Simulation summary

Task: estimate the r2SCAN result for Pr2Rh5Sn4 (Fmmm).
Answer: unit-cell volume (Z = 4) 938.1 Å³ and volume per atom 21.32 Å³

Q: What does PBE+U give for Sr3MnSb2O9 (P63/mmc)?
A: The unit-cell volume is 431.7 Å³ and the number of formula units Z is 2.

Task: estimate the r2SCAN result for LaRh2Si (Cmcm).
Answer: unit cell volume (Z = 4) 301.4 Å³

Task: estimate the PET-OMat-S (machine-learned potential) result for V2Al (Fmmm).
Answer: volume of the unit cell 168.7 Å³ and number of atoms in the cell 12

Task: estimate the r2SCAN+rVV10 result for NaCuCO3 (Ibca).
Answer: unit cell volume 528.5 Å³ and number of atoms in the cell 48

Q: What does GFN1-xTB (tight binding) give for ordered Sn0.375Ge0.625 (Cm)?
A: The cell volume V (16 atoms) is 433.8 Å³ and the volume per atom is 27.11 Å³.

Task: estimate the r2SCAN result for NiSi3As (P-3m1).
Answer: cell volume (Z = 2) 179.4 Å³

Task: estimate the PBE result for PrIrCuGe2 (P4/nmm).
Answer: conventional cell volume (Z = 2) 187.6 Å³

Task: estimate the r2SCAN+SOC result for ordered Cd0.8Hg0.2S0.2Te0.8 (R3m).
Answer: cell volume (hexagonal axes) 993.7 Å³ and number of atoms in the cell 30

Task: estimate the PBEsol result for LaAlO (P4/nmm).
Answer: unit cell volume (6 atoms) 131.5 Å³

Q: What does PET-OMat-S (machine-learned potential) give for PuIn2 (Cmmm) (remark: not the ground state)?
A: The volume of the unit cell (6 atoms) is 153.4 Å³ and the volume per atom is 25.57 Å³.

Q: What does PET-OMat-S (machine-learned potential) give for TiRhAs (F-43m)?
A: The unit cell volume (Z = 4) is 204.9 Å³.

Task: estimate the PBEsol result for NbWC (P4/nmm).
Answer: unit cell volume (Z = 2) 77.22 Å³ and volume per atom 12.87 Å³

Q: What does PBEsol give for Ti2Ta2NbRu5 (P4/mmm)?
A: The volume of the unit cell is 150.1 Å³ and the number of formula units Z is 1.

Q: What does PBEsol give for Cu2InSbO6 (R3)?
A: The cell volume V (hexagonal axes, 30 atoms) is 334.9 Å³.

Task: estimate the r2SCAN result for Th4Ge3 (Pm-3m).
Answer: unit cell volume 215.8 Å³, number of formula units Z 1 and volume per atom 30.83 Å³